DFT results

| Compound | Symmetry | System | Method | Remark | Result |
|---|---|---|---|---|---|
| trigonal CsYSnCl<sub>6</sub> | P312 | - | HSE06 | - | theoretical smallest direct band-gap energy E<sub>g</sub>,dir 4.82 eV; theoretical band gap including spin-orbit coupling 4.59 eV; theoretical direct band gap with SOC 4.59 eV |
| triclinic C<sub>18</sub>H<sub>13</sub>Cl<sub>2</sub>NO<sub>3</sub> | P-1 | - | r2SCAN + spin-orbit coupling | - | r2SCAN+SOC band gap 2.92 eV |
| orthorhombic ZnPb<sub>2</sub>S<sub>3</sub> | Immm | - | HSE06 | - | theoretical E<sub>g</sub> 0.7 eV |
| orthorhombic ZnNiMnO(PO<sub>4</sub>)<sub>2</sub> | Pnma | - | r2SCAN+U | - | theoretical E<sub>g</sub> 1.4 eV |
| rhombohedral BiMg<sub>2</sub>FeO<sub>6</sub> | R3 | - | r2SCAN+U | - | ΔE<sub>f</sub> -2.0 eV per atom |
| tetragonal CsNdS<sub>4</sub> | P4/nbm | - | HSE06 | 4f levels left out | theoretical E<sub>g</sub> 2.0 eV |
| trigonal SrMg<sub>2</sub>N<sub>2</sub> | P-3m1 | C-on-N substitution | r2SCAN with HSE06 band edges | - | charge-state transition level (3+/2+) referenced to the VBM 0.00 eV; charge-state transition level (3+/2+) under the CBM 2.91 eV; charge-state transition level (0/−) referenced to the VBM 1.47 eV; charge-state transition level (0/−) under the CBM 1.44 eV |
| trigonal U<sub>2</sub>NpO<sub>6</sub> | P-3m1 | 237Np Mössbauer spectrum | r2SCAN | - | Np Mössbauer isomer shift with respect to NpAl<sub>2</sub> -1 mm/s |
| orthorhombic MnPd<sub>5</sub>Au<sub>6</sub> | Immm | - | r2SCAN | - | average Bader volume per Mn atom 10.8 Å3; average Bader volume per Pd atom 15.4 Å3; average Bader volume per Au atom 17.7 Å3 |
| CaCN2 | R-3m | interstitial Ca, in the growth that favours it most | r2SCAN with HSE06 band edges | further charges may be stable | formation energy at the VBM for charge state +2 -2.70 eV; formation energy at the VBM for charge state +1 -0.21 eV; formation energy at the VBM for charge state 0 2.82 eV |
| cubic V<sub>15</sub>Rh | Pm-3m | - | r2SCAN | - | ΔE<sub>f</sub> -0.1 eV per atom |
| tetragonal Y<sub>5</sub>RuCu<sub>4</sub> | P4/mmm | - | r2SCAN | - | 4d orbital population per Y atom (occupied states) 2.2; centre of gravity of the occupied Y 4d states with respect to the Fermi energy -2.01 eV; 4d orbital population per Ru atom (occupied states) 7.5; centre of gravity of the occupied Ru 4d states with respect to the Fermi energy -1.78 eV; 3d orbital population per Cu atom (occupied states) 9.7; centre of gravity of the occupied Cu 3d states with respect to the Fermi energy -3.17 eV |
| orthorhombic Sb<sub>2</sub>S<sub>3</sub> | - | p-type transport | r2SCAN + spin-orbit coupling | - | S (900 K, doping 1e+18 cm⁻³) 745 μV K⁻¹; S (900 K, doping 1e+19 cm⁻³) 552 μV K⁻¹; S (900 K, doping 1e+20 cm⁻³) 356 μV K⁻¹; S (900 K, doping 1e+21 cm⁻³) 174 μV K⁻¹ |
| tetragonal Ti<sub>4</sub>TaW<sub>3</sub>Al<sub>2</sub> | P4mm | - | HSE06 | - | DOS near E<sub>F</sub> (about ±0.2 eV) 0.538 states/eV per atom |
| orthorhombic Ag<sub>2</sub>AuCu<sub>5</sub> | Cmmm | - | r2SCAN | - | theoretical E<sub>g</sub> 0.0 eV |
| monoclinic CsTm<sub>5</sub>Te<sub>8</sub> | C2/m | - | r2SCAN+rVV10 shifted to the HSE06 gap | - | refractive index at 589 nm at 13° to the c axis 3.07; index of refraction at 27° to the a-axis for a wavelength of 589 nm 3.19; refractive index n along [010] at λ = 589 nm 3.28 |